Simulation summary

Task: estimate the r2SCAN meta-GGA result for V<sub>3</sub>MnAl<sub>2</sub> (space group P4mm).
Answer: E<sub>coh</sub> 4.36 eV per atom, N(E<sub>F</sub>) 0.37 per eV per atom, band-structure Sommerfeld coefficient γ<sub>band</sub> 5.28 mJ/(mol K²) and calculated density 5.08 g/cm^3

Task: estimate the r2SCAN meta-GGA result for La<sub>15</sub>Y<sub>4</sub>Mg (space group P4/mmm).
Answer: E<sub>coh</sub> 3.88 eV per atom, N(E<sub>F</sub>) 0.82 per eV per atom, band-structure Sommerfeld coefficient γ<sub>band</sub> 38.6 mJ/(mol K²) and calculated density 5.51 g/cm^3

Task: estimate the r2SCAN+rVV10 result for BiSb (space group R3m).
Answer: E<sub>coh</sub> 2.69 eV per atom, N(E<sub>F</sub>) 0.02 per eV per atom, band-structure Sommerfeld coefficient γ<sub>band</sub> 0.10 mJ/(mol K²) and calculated density 8.28 g/cm^3
When BiSb (R-3m) is measured, the density is 8.392 g/cm³ (284.15 K, specific gravity of Bi-Sb alloy).

Q: What does r2SCAN meta-GGA give for NpIr<sub>2</sub>Si<sub>2</sub> (space group P4/nmm)?
A: The E<sub>coh</sub> is 6.62 eV per atom, the N(E<sub>F</sub>) is 0.49 per eV per atom, the band-structure Sommerfeld coefficient γ<sub>band</sub> is 5.80 mJ/(mol K²), the calculated density is 13.32 g/cm^3 and the formation enthalpy with spin-orbit coupling is -1.006 eV per atom.

Q: What does r2SCAN+rVV10 give for K<sub>2</sub>Ce<sub>2</sub>PuS<sub>6</sub> (space group C2/m)?
A: The E<sub>coh</sub> is 5.01 eV per atom, the N(E<sub>F</sub>) is 1.12 per eV per atom, the band-structure Sommerfeld coefficient γ<sub>band</sub> is 29.0 mJ/(mol K²), the calculated density is 4.09 g/cm^3 and the formation enthalpy with spin-orbit coupling is -2.037 eV per atom.

Q: What does r2SCAN meta-GGA give for CaIn<sub>4</sub> (space group Imma)?
A: The E<sub>coh</sub> is 2.66 eV per atom, the N(E<sub>F</sub>) is 0.44 per eV per atom, the band-structure Sommerfeld coefficient γ<sub>band</sub> is 5.15 mJ/(mol K²) and the calculated density is 6.37 g/cm^3.

Q: What does r2SCAN meta-GGA give for Cr<sub>5</sub>Rh<sub>6</sub>Ir (space group Immm)?
A: The E<sub>coh</sub> is 4.93 eV per atom, the N(E<sub>F</sub>) is 0.82 per eV per atom, the band-structure Sommerfeld coefficient γ<sub>band</sub> is 23.2 mJ/(mol K²), the calculated density is 10.88 g/cm^3 and the formation enthalpy with spin-orbit coupling is -0.167 eV per atom.

Task: estimate the r2SCAN meta-GGA result for Ti<sub>2</sub>MnFe<sub>3</sub> (space group P6<sub>3</sub>/mmc).
Answer: E<sub>coh</sub> 4.61 eV per atom, N(E<sub>F</sub>) 0.47 per eV per atom, band-structure Sommerfeld coefficient γ<sub>band</sub> 6.60 mJ/(mol K²) and calculated density 6.51 g/cm^3

Task: estimate the r2SCAN meta-GGA result for La2Ni3PdAs4 (space group P-4m2).
Answer: E<sub>coh</sub> 4.69 eV per atom, N(E<sub>F</sub>) 0.38 per eV per atom, band-structure Sommerfeld coefficient γ<sub>band</sub> 9.0 mJ/(mol K²) and calculated density 8.08 g/cm^3

Q: What does r2SCAN meta-GGA give for V<sub>3</sub>W<sub>3</sub>Al<sub>2</sub> (space group R32)?
A: The E<sub>coh</sub> is 5.81 eV per atom, the N(E<sub>F</sub>) is 0.81 per eV per atom, the band-structure Sommerfeld coefficient γ<sub>band</sub> is 15.36 mJ/(mol K²), the calculated density is 10.88 g/cm^3 and the formation enthalpy with spin-orbit coupling is -0.165 eV per atom.

Q: What does r2SCAN meta-GGA give for V<sub>15</sub>Ru (space group Pm-3m)?
A: The E<sub>coh</sub> is 4.87 eV per atom, the N(E<sub>F</sub>) is 1.41 per eV per atom, the band-structure Sommerfeld coefficient γ<sub>band</sub> is 53.3 mJ/(mol K²) and the calculated density is 6.76 g/cm^3.

Q: What does r2SCAN meta-GGA give for Ba<sub>3</sub>Rh<sub>7</sub>Zn<sub>2</sub> (space group R-3m)?
A: The E<sub>coh</sub> is 4.19 eV per atom, the N(E<sub>F</sub>) is 0.81 per eV per atom, the band-structure Sommerfeld coefficient γ<sub>band</sub> is 22.8 mJ/(mol K²) and the calculated density is 9.18 g/cm^3.

Q: What does r2SCAN meta-GGA give for VRh2Al3 (space group P4/mmm)?
A: The E<sub>coh</sub> is 5.23 eV per atom, the N(E<sub>F</sub>) is 0.50 per eV per atom, the band-structure Sommerfeld coefficient γ<sub>band</sub> is 7.08 mJ/(mol K²) and the calculated density is 6.82 g/cm^3.

Q: What does r2SCAN meta-GGA give for Ca2In9Sn (space group P4/mmm)?
A: The E<sub>coh</sub> is 2.66 eV per atom, the N(E<sub>F</sub>) is 0.41 per eV per atom, the band-structure Sommerfeld coefficient γ<sub>band</sub> is 11.6 mJ/(mol K²), the calculated density is 6.52 g/cm^3 and the formation enthalpy with spin-orbit coupling is -0.242 eV per atom.

Q: What does r2SCAN meta-GGA give for MgIn<sub>4</sub> (space group P4/mmm)?
A: The E<sub>coh</sub> is 2.31 eV per atom, the N(E<sub>F</sub>) is 0.38 per eV per atom, the band-structure Sommerfeld coefficient γ<sub>band</sub> is 4.50 mJ/(mol K²) and the calculated density is 6.50 g/cm^3.

Task: estimate the r2SCAN meta-GGA result for α-Ce2S3 (space group Pnma).
Answer: E<sub>coh</sub> 5.78 eV per atom, N(E<sub>F</sub>) 0.19 per eV per atom, band-structure Sommerfeld coefficient γ<sub>band</sub> 2.25 mJ/(mol K²) and calculated density 5.14 g/cm^3
Experiment gives it a density of 4.99 g/cm³ (α, x-ray). Experiment gives Ce2S3 (phase not stated) a cohesive energy of 695.88 kcal/mol.

Task: estimate the r2SCAN meta-GGA result for ZrMnAl (space group Amm2).
Answer: E<sub>coh</sub> 4.59 eV per atom, N(E<sub>F</sub>) 0.56 per eV per atom, band-structure Sommerfeld coefficient γ<sub>band</sub> 3.99 mJ/(mol K²) and calculated density 5.55 g/cm^3

Task: estimate the r2SCAN+rVV10 result for LaSbSe (space group P4/nmm).
Answer: E<sub>coh</sub> 5.02 eV per atom, N(E<sub>F</sub>) 0.08 per eV per atom, band-structure Sommerfeld coefficient γ<sub>band</sub> 0.60 mJ/(mol K²), calculated density 6.75 g/cm^3 and formation enthalpy with spin-orbit coupling -1.777 eV per atom

Task: estimate the r2SCAN+rVV10 result for Bi5Sb3 (space group Cm).
Answer: E<sub>coh</sub> 2.64 eV per atom, N(E<sub>F</sub>) 0.04 per eV per atom, band-structure Sommerfeld coefficient γ<sub>band</sub> 0.72 mJ/(mol K²), calculated density 8.64 g/cm^3 and formation enthalpy with spin-orbit coupling 0.016 eV per atom

Q: What does r2SCAN meta-GGA give for MgNiIrGa (space group F-43m)?
A: The E<sub>coh</sub> is 4.50 eV per atom, the N(E<sub>F</sub>) is 0.32 per eV per atom, the band-structure Sommerfeld coefficient γ<sub>band</sub> is 3.00 mJ/(mol K²), the calculated density is 10.65 g/cm^3 and the formation enthalpy with spin-orbit coupling is -0.403 eV per atom.

Q: What does r2SCAN meta-GGA give for InGa<sub>2</sub> (space group Imma)?
A: The E<sub>coh</sub> is 2.63 eV per atom, the N(E<sub>F</sub>) is 0.41 per eV per atom, the band-structure Sommerfeld coefficient γ<sub>band</sub> is 2.88 mJ/(mol K²) and the calculated density is 6.66 g/cm^3.

Task: estimate the r2SCAN meta-GGA result for PuBrF (space group P4/nmm).
Answer: E<sub>coh</sub> 4.63 eV per atom, N(E<sub>F</sub>) 0.69 per eV per atom, band-structure Sommerfeld coefficient γ<sub>band</sub> 4.89 mJ/(mol K²), calculated density 8.95 g/cm^3 and formation enthalpy with spin-orbit coupling -2.696 eV per atom

Q: What does r2SCAN meta-GGA give for In5Sn2Bi (space group Pbam)?
A: The E<sub>coh</sub> is 2.55 eV per atom, the N(E<sub>F</sub>) is 0.41 per eV per atom, the band-structure Sommerfeld coefficient γ<sub>band</sub> is 7.76 mJ/(mol K²), the calculated density is 7.29 g/cm^3 and the formation enthalpy with spin-orbit coupling is 0.055 eV per atom.

Task: estimate the r2SCAN meta-GGA result for AgSnP<sub>14</sub> (space group Pnma).
Answer: E<sub>coh</sub> 3.36 eV per atom, N(E<sub>F</sub>) 0.25 per eV per atom, band-structure Sommerfeld coefficient γ<sub>band</sub> 9.6 mJ/(mol K²), calculated density 3.12 g/cm^3 and formation enthalpy with spin-orbit coupling -0.018 eV per atom

Task: estimate the r2SCAN meta-GGA result for ordered Ba<sub>0.8125</sub>Ca<sub>0.1875</sub> (space group Amm2).
Answer: E<sub>coh</sub> 2.08 eV per atom, N(E<sub>F</sub>) 0.50 per eV per atom, band-structure Sommerfeld coefficient γ<sub>band</sub> 1.18 mJ/(mol K²) and calculated density 3.18 g/cm^3

Task: estimate the r2SCAN meta-GGA result for CuIn<sub>5</sub> (space group P4/mmm).
Answer: E<sub>coh</sub> 2.61 eV per atom, N(E<sub>F</sub>) 0.41 per eV per atom, band-structure Sommerfeld coefficient γ<sub>band</sub> 5.76 mJ/(mol K²) and calculated density 7.63 g/cm^3

Q: What does r2SCAN meta-GGA give for Cm4Rh3Cu (space group Pmm2)?
A: The E<sub>coh</sub> is 5.05 eV per atom, the N(E<sub>F</sub>) is 0.58 per eV per atom, the band-structure Sommerfeld coefficient γ<sub>band</sub> is 1.64 ×10⁻⁴ k_B/K per atom, the calculated density is 12.95 g/cm^3, the M<sub>tot</sub> is 0.00 μB per formula unit and the formation enthalpy with spin-orbit coupling is -0.651 eV per atom.

Task: estimate the r2SCAN+rVV10 result for Ce<sub>3</sub>GaBr<sub>3</sub> (space group Pm-3m).
Answer: E<sub>coh</sub> 4.41 eV per atom, N(E<sub>F</sub>) 0.54 per eV per atom, band-structure Sommerfeld coefficient γ<sub>band</sub> 8.89 mJ/(mol K²) and calculated density 5.49 g/cm^3

Q: What does r2SCAN meta-GGA give for TiWMoMn (space group F-43m)?
A: The E<sub>coh</sub> is 5.43 eV per atom, the N(E<sub>F</sub>) is 0.53 per eV per atom, the band-structure Sommerfeld coefficient γ<sub>band</sub> is 5.00 mJ/(mol K²), the calculated density is 10.92 g/cm^3 and the formation enthalpy with spin-orbit coupling is -0.041 eV per atom.

Q: What does r2SCAN meta-GGA give for Ti<sub>5</sub>Mn<sub>4</sub>Au (space group P4/mmm)?
A: The E<sub>coh</sub> is 4.17 eV per atom, the N(E<sub>F</sub>) is 0.69 per eV per atom, the band-structure Sommerfeld coefficient γ<sub>band</sub> is 16.4 mJ/(mol K²), the calculated density is 7.65 g/cm^3 and the formation enthalpy with spin-orbit coupling is -0.203 eV per atom.

Q: What does r2SCAN meta-GGA give for LiPuAsO (space group P4/nmm)?
A: The E<sub>coh</sub> is 4.62 eV per atom, the N(E<sub>F</sub>) is 0.39 per eV per atom, the band-structure Sommerfeld coefficient γ<sub>band</sub> is 3.72 mJ/(mol K²), the calculated density is 8.49 g/cm^3 and the formation enthalpy with spin-orbit coupling is -2.002 eV per atom.

Q: What does r2SCAN meta-GGA give for TiCr<sub>6</sub>Mn<sub>2</sub> (space group C2/m)?
A: The E<sub>coh</sub> is 3.54 eV per atom, the N(E<sub>F</sub>) is 0.42 per eV per atom, the band-structure Sommerfeld coefficient γ<sub>band</sub> is 8.82 mJ/(mol K²) and the calculated density is 6.42 g/cm^3.